Computed values

r2SCAN+rVV10 predicts that Ba3LaSb3 in R3c has a density of 5.64 g/cm³, an energy above competing phases of -36 meV/atom and a cohesive energy of 4.15 eV/atom. r2SCAN meta-GGA predicts that La2HgGe2 in P4/mbm has a density of 7.85 g/cm³, a cohesive energy of 4.03 eV/atom and a states at Fermi level of 0.509 per eV per atom.